{"formula": "PtCo₂V", "sg": "I-4m2", "xc": "r2SCAN", "density [g/cm³]": 12.14, "energy above competing phases [meV/atom]": 61, "cohesive energy [eV/atom]": 5.23, "states at Fermi level [per eV per atom]": 0.57}
{"formula": "K3Ca2NpSe6", "sg": "C2/m", "xc": "r2SCAN+rVV10", "computed band gap [eV]": 0.7}
{"formula": "Ir₉FeTa₂", "sg": "P4/mmm", "xc": "r2SCAN", "computed band gap with spin-orbit coupling [eV]": 0.00}
{"formula": "cubic Ba₂MgWO₆(100)/orthorhombic BaZnOS(010) interface", "xc": "r2SCAN+rVV10 with HSE06 band edges", "valence offset (film less substrate) [eV]": -1.19, "conduction offset (film less substrate) [eV]": -0.28}